Q: What does r2SCAN meta-GGA give for Ti$_3$Mn$_2$Ru (P4/mmm, No. 123)?
A: The Ru quadrupolar coupling constant C$_Q$ (absolute value) is 5.46 MHz and the max. NQR freq. (Ru) is 1.64 MHz.

Task: estimate the HSE06 hybrid DFT result for Ca$_5$FeSi$_6$O$_{18}$ (P$\bar{1}$, No. 2).
Answer: high-frequency dielectric constant 2.69, refractive index 1.64, Δn 0.016, normal-incidence reflectance below the band gap 0.059 and clamped-ion polarisability 33.2 Å³ per formula unit

Q: What does r2SCAN+rVV10 give for ZnIn$_2$Te$_4$ (I$\bar{4}$2m, No. 121)?
A: The tellurium 5s band centre (filled states only, valence band top at zero) is -10.82 eV, the tellurium 5p occupation number per atom is 4.5 and the tellurium 5p band centre (filled states only, valence band top at zero) is -2.22 eV.

Task: estimate the SevenNet-l3i5 (machine-learned potential) result for HgGa$_2$S$_2$Se$_2$ (P1, No. 1).
Answer: lowest zone-centre optic mode frequency (negative when imaginary) 46.07 cm⁻¹

Q: What does r2SCAN with HSE06's shift give for Ge$_{0.22}$Te$_{0.38}$Se$_{0.4}$ glass (remark: a learned potential made the glass)?
A: The n (λ = 1550 nm) is 3.076.

Task: estimate the r2SCAN + SOC result for electron transport in elpasolite Rb$_2$NaAlF$_6$ (Fm$\bar{3}$m, No. 225).
Answer: 600 K Seebeck coefficient when doped to 1e+18 carriers per cubic centimeter -493 μV K⁻¹, 600 K Seebeck coefficient when doped to 1e+19 carriers per cubic centimeter -297 μV K⁻¹ and 600 K Seebeck coefficient when doped to 1e+20 carriers per cubic centimeter -123 μV K⁻¹

Task: estimate the HISS result for MgAg$_2$Sn (P4/mmm, No. 123).
Answer: average volume per atom 19.6 Å³ per atom

Q: What does r2SCAN with HSE06 band edges give for a Ga monovacancy in luzonite-type In$_{0.25}$Ga$_{0.75}$N (in equilibrium with the phases into which the crystal would decompose) (remark: further charges may be stable)?
A: The defect formation energy ΔH$_D$,q (q = +3, E$_F$ = E$_V$) is 3.62 eV, the defect formation energy ΔH$_D$,q (q = +2, E$_F$ = E$_V$) is 4.38 eV, the defect formation energy ΔH$_D$,q (q = +1, E$_F$ = E$_V$) is 4.93 eV, the defect formation energy ΔH$_D$,q (q = 0, E$_F$ = E$_V$) is 6.13 eV, the defect formation energy ΔH$_D$,q (q = -1, E$_F$ = E$_V$) is 7.53 eV and the defect formation energy ΔH$_D$,q (q = -2, E$_F$ = E$_V$) is 9.38 eV.

Q: What does DFT-LDA give for Ca$_4$N$_2$ClI (R$\bar{3}$m, No. 166)?
A: The lowest zone-centre optic mode frequency (negative when imaginary) is 68.18 cm⁻¹.

Q: What does r2SCAN meta-GGA give for La$_3$Rh$_2$Ag$_2$Ge$_4$ (Immm, No. 71)?
A: The absorption cross section per unit volume of a small sphere in water from 400 to 700 nm is 17 μm²/μm³ and the absorption cross section per unit volume of a small sphere in water from 700 to 1350 nm is 6.7 μm²/μm³.

Q: What does r2SCAN meta-GGA give for Cs$_3$PbHg$_2$F$_9$ (P$\bar{3}$m1, No. 164)?
A: The convex hull distance ΔE$_{hull}$ is 0.0 meV per atom, the E$_{coh}$ is 3.29 eV atom⁻¹, the ρ is 6.43 g/cc and the heat of formation with spin-orbit effects included is -2.341 eV atom⁻¹.

Q: What does r2SCAN+rVV10 give for CrTeSe (P3m1, No. 156)?
A: The magnetization M is 0.83 μB per atom.

Task: estimate the r2SCAN meta-GGA result for ordered KI$_{1.5}$Cl$_{0.5}$ (R$\bar{3}$m, No. 166).
Answer: formation energy -1.25 eV atom⁻¹

Task: estimate the r2SCAN meta-GGA result for TiNbP$_2$ (P$\bar{3}$m1, No. 164).
Answer: imaginary part of the dielectric constant due to interband transitions at 3 eV 16 and imaginary part of the dielectric constant due to interband transitions at 5 eV 9.4

Task: estimate the r2SCAN meta-GGA result for CaSc8In22TcS48 (R3) (remark: the magnetic order is undecided).
Answer: largest local moment 1.98 Bohr magnetons, saturation magnetisation μ_0M_s 0.02 T and energetic preference for ferromagnetism over the lowest-lying alternative ordering 0.0 meV per magnetic atom

Q: What does r2SCAN+rVV10 give for K2NdTmS4 (P2/m)?
A: The shortest Tm–S bond length is 2.73 angstrom, the shortest Nd–S bond length is 2.83 angstrom and the shortest K–S bond length is 3.13 angstrom.

Task: estimate the r2SCAN+rVV10 with dielectric-dependent hybrid r2SCAN band edges result for the InN (10$\bar{1}$0)/hexagonal GaN (11$\bar{2}$0) interface (remark: this method missed its lab check).
Answer: band offset VBM(InN) − VBM(GaN) 0.86 eV and band offset CBM(InN) − CBM(GaN) -2.06 eV
Measurements on the interface of GaN with InN find a conduction band offset of 2 eV (GaN's edge is the higher, film, nonpolar a-plane, from measured valence offset and known gaps, photoemission plus band gaps). Measurements on the interface of GaN with InN (wurtzite) find a valence band offset of 1.05 eV (InN's edge is the higher, X-ray photoemission).

Q: What does r2SCAN meta-GGA give for Ba2In3Ge (Pmm2)?
A: The optical reflectivity R at 450 nm is 46 %, the optical reflectivity R at 550 nm is 42 %, the optical reflectivity R at 633 nm is 49 % and the optical reflectivity R at 650 nm is 49 %.

Q: What does r2SCAN meta-GGA give for PbGe$_3$Te$_4$ (Pm, No. 6) (remark: doubtful: the cells may differ in a second way, such as a distortion that only some of them made, so their differences needn't come from the stated change)?
A: The strong-absorption edge at α = 10 × 10⁴ cm⁻¹ is 1.130 eV, the reflectivity at 589 nm is 56.09 %, the 589 nm refractive index is 5.152, the k (589 nm) is 3.014, the 193 nm refractive index is 0.811 and the k (193 nm) is 1.921.

Task: estimate the TASK result for In4Al3P6Sb (Cm).
Answer: calculated electronic band gap 2.08 eV

Task: estimate the r2SCAN+U result for Ba$_8$Mn$_3$Os$_4$WO$_{24}$ (R$\bar{3}$m, No. 166).
Answer: B$_0$ 123 GPa

Q: What does HSE06 + SOC give for electrons in AlNb3(PO4)6 (R3) (remark: The electrons are so heavy that they may hop rather than move in bands, which the calculation assumes)?
A: The 300 K Seebeck coefficient when doped to 1e+18 carriers per cubic centimeter is -713 μV K⁻¹, the 300 K Seebeck coefficient when doped to 1e+19 carriers per cubic centimeter is -515 μV K⁻¹, the 300 K Seebeck coefficient when doped to 1e+20 carriers per cubic centimeter is -317 μV K⁻¹ and the 300 K Seebeck coefficient when doped to 1e+21 carriers per cubic centimeter is -121 μV K⁻¹.

Task: estimate the r2SCAN+rVV10 result for BeP$_2$ (I4$_1$/amd, No. 141).
Answer: average volume per atom 15.6 Å³ per atom

Q: What does r2SCAN + SOC give for holes in InGeS3 (P-31m)?
A: The 300 K Seebeck coefficient when doped to 1e+18 carriers per cubic centimeter is 645 μV K⁻¹, the 300 K Seebeck coefficient when doped to 1e+19 carriers per cubic centimeter is 447 μV K⁻¹, the 300 K Seebeck coefficient when doped to 1e+20 carriers per cubic centimeter is 249 μV K⁻¹ and the 300 K Seebeck coefficient when doped to 1e+21 carriers per cubic centimeter is 71 μV K⁻¹.